Calculated properties

V2GaC (R3m); PET-OMat-S (machine-learned potential); lowest q = 0 optical phonon frequency ν_opt (minus sign if imaginary): 127.9 cm^-1
Ti3Zn2Al (P4/mmm); r²SCAN; lowest q = 0 optical phonon frequency ν_opt (minus sign if imaginary): 113.8 cm^-1
alpha-GeTe (R3m), +0.5% biaxial strain in the (0001) plane; GGA-PBEsol; lowest q = 0 optical phonon frequency ν_opt (minus sign if imaginary): 69.38 cm^-1; phonon thermal conductivity along the c-axis at 300 K: 3.344 W/(m·K) [experiment: unstrained GeTe (R3m): thermal conductivity 8 W/(m K) (300 K)]
wurtzite CdO; r²SCAN; lowest q = 0 optical phonon frequency ν_opt (minus sign if imaginary): 58.79 cm^-1
RuCu3Al2 (Cmmm), on the lattice of NiCu3Al2; SevenNet-0 (machine-learned potential); lowest q = 0 optical phonon frequency ν_opt (minus sign if imaginary): 130.5 cm^-1
Li2Ta2SeS3 (P3m1), uniaxially strained by +1.5% along [1-100], zero transverse strain; r²SCAN; lowest q = 0 optical phonon frequency ν_opt (minus sign if imaginary): 42.75 cm^-1; average electronic part of the relative permittivity: 11.27; isotropically averaged refractive index n(λ → ∞): 3.357
HgP2 (I4122); GGA-PBEsol; lowest q = 0 optical phonon frequency ν_opt (minus sign if imaginary): 21.02 cm^-1
CuAgZnGeS4 (I-4), +2.25% [110]/[001] shear strain; PET-OMAD-S (machine-learned potential); lowest q = 0 optical phonon frequency ν_opt (minus sign if imaginary): 59.77 cm^-1
PdAuIn2 (P-3m1); GGA-PBEsol; lowest q = 0 optical phonon frequency ν_opt (minus sign if imaginary): 93.86 cm^-1; ρab (phonon-limited, 300 K): 6.528 micro-ohm cm; phonon-limited resistivity along the c axis at 300 K: 15.46 micro-ohm cm; λep: 0.471; electron mean free path (EMFP) at 300 K: 13.21 nm
LiC2N3 (Cmcm); HSE06+D3; lowest q = 0 optical phonon frequency ν_opt (minus sign if imaginary): 22.00 cm^-1
HfSn3SSe7 (P3m1); PET-OMat-S+D3(BJ) (machine-learned potential); lowest q = 0 optical phonon frequency ν_opt (minus sign if imaginary): 15.83 cm^-1
rhombohedral double perovskite Ba2BiSbO6, cell parameters taken from Sr2BiSbO6; PBEsol+U+D3(BJ); lowest q = 0 optical phonon frequency ν_opt (minus sign if imaginary): 58.24 cm^-1
LaTaN2O (Fmm2); MACE-MPA-0 (machine-learned potential); lowest q = 0 optical phonon frequency ν_opt (minus sign if imaginary): -66.88 cm^-1
Sn7Se5Te2 (R-3m), +4.5% [11-20]/[0001] shear strain; SevenNet-0 (machine-learned potential); lowest q = 0 optical phonon frequency ν_opt (minus sign if imaginary): -41.37 cm^-1
CoNi3Ag2 (P2/m), cell parameters taken from CoNi3Cu2; MACE-MPA-0 (machine-learned potential); lowest q = 0 optical phonon frequency ν_opt (minus sign if imaginary): 91.43 cm^-1
Lu3C (Immm); HISS; lowest q = 0 optical phonon frequency ν_opt (minus sign if imaginary): 95.90 cm^-1